We ran HSE06 on the Al 2p3/2 level in ThRhAl (P-62m, no. 189) and found that its binding energy from the Fermi level is 72.08 eV.

We ran r2SCAN on the In 3d level in Rb2Sc2InTe6 (C2/m, no. 12) (reference: indium, in space group 139) and found that its binding energy from the Fermi level is 443.72 eV, its binding energy shift is -0.18 eV, its initial state part of the shift is -0.50 eV and its screening part of the shift is 0.33 eV.

We ran HSE06 on the Ta 4f7/2 level in Ti7TaN8 (Fm-3m, no. 225) and found that its binding energy from the Fermi level is 23.77 eV.

We ran r2SCAN on the Si 2p level in Co2Si (Pnma, no. 62) (reference: silicon, in space group 227) and found that its binding energy from the Fermi level is 99.06 eV, its binding energy shift is 0.27 eV, its initial state part of the shift is 0.38 eV and its screening part of the shift is -0.11 eV.

When the Pd 3d level in CoPd8 (I4/mmm, no. 139) (reference: palladium, in space group 225) is calculated with r2SCAN, the binding energy from the Fermi level is 335.30 eV, the binding energy shift is 0.22 eV, the initial state part of the shift is 0.10 eV and the screening part of the shift is 0.12 eV.

We ran r2SCAN on the C 1s core level of Nb2AlC MAX phase (P63/mmc) (reference: graphite, in space group 194) and found that its binding energy from the Fermi level is 282.87 eV, its binding energy shift is -1.53 eV, its initial state part of the shift is -0.35 eV and its screening part of the shift is -1.17 eV.

We ran r2SCAN on the Ge 3d level in CrB-type YGe (reference: germanium, in space group 227) and found that its binding energy from the Fermi level is 28.63 eV, its binding energy shift is -0.73 eV, its initial state part of the shift is -0.41 eV and its screening part of the shift is -0.31 eV.

We ran r2SCAN on the Ti 2p core level of Ti2Ge3Si (Pmma) (reference: titanium, in space group 194) and found that its binding energy from the Fermi level is 454.26 eV, its binding energy shift is 0.46 eV, its initial state part of the shift is 0.44 eV and its screening part of the shift is 0.01 eV.